At the r2SCAN level, Al_Si at the TiSi(010)/Si(110) interface (0.8×10¹⁴ per cm²) (remark: an idealized interface; this method failed its lab check) shows a change in n-type Schottky barrier height (doped − undoped) of 0.07 eV.